Simulation summary

Calculations on Au2La2Ge3 in Cmcm with r²SCAN yield a 5d orbital population per La atom (occupied states) of 2.2, a centre of gravity of the occupied La 5d states with respect to the Fermi energy of -2.77 eV, a 4f orbital population per La atom (occupied states) of 0.2, a centre of gravity of the occupied La 4f states with respect to the Fermi energy of -2.15 eV, a 5d orbital population per Au atom (occupied states) of 9.6 and a centre of gravity of the occupied Au 5d states with respect to the Fermi energy of -5.15 eV.